Computed values

| formula | symmetry | method | remark | result |
|---|---|---|---|---|
| bismuth disulfide | #12 | r²SCAN+rVV10 | - | volume of the unit cell 576.2 Å³; number of atoms in the cell 24; volume per atom 24.01 Å³ |
| Bi1 K1 O2 | #15 | r2SCAN meta-GGA | - | cell volume (16 atoms) 305.6 Å³ |
| Zr2H3 | P42/mcm | r2SCAN meta-GGA | - | unit-cell volume (Z = 2) 108.6 Å³ |
| B2 HfPt | Pm-3m | r2SCAN meta-GGA | - | unit cell volume 36.42 Å³; number of formula units Z 1; volume per atom 18.21 Å³ |
| mercuric fluoride | #187 | r2SCAN meta-GGA | - | conventional cell volume (12 atoms) 188.5 Å³ |
| 2H-NbS2 | P63/mmc | r²SCAN+D3(BJ) | - | cell volume V (6 atoms) 114.6 Å³; volume per atom 19.10 Å³ |
| Ag3 Sc1 Te5 Zr1 | #8 | r²SCAN+rVV10 | - | cell volume (Z = 4) 1119 Å³ |
| gray selenium | - | optB88-vdW | doubtful: it relaxed to a cell whose proportions differ from the given one's by over 8% | cell volume (3 atoms) 80.21 Å³ |
| Fe1 Ga4 Ir3 | #229 | GGA-PBEsol | - | cell volume (Z = 2) 212.8 Å³; volume per atom 13.30 Å³ |
| barium zirconium sulfide | #221 | r²SCAN+rVV10 | - | unit cell volume (5 atoms) 126.1 Å³ |
| CrB-type YGe | - | r²SCAN+SOC | - | unit cell volume (8 atoms) 181.8 Å³; volume per atom 22.72 Å³ |
| Al4 Ru5 Ta1 | #123 | PET-OMAD-S (machine-learned potential) | - | unit cell volume 136.7 Å³; number of formula units Z 1 |